Simulation summary

Mo2WS4Te2 in No. 8; rVV10; shortest S–X distance (X in the first shell): 2.417 angstrom; maximum first-shell S–neighbour separation r_max: 2.459 angstrom
B2S2O9 in No. 5; HSE06+D3; shortest S–X distance (X in the first shell): 1.391 angstrom; maximum first-shell S–neighbour separation r_max: 1.502 angstrom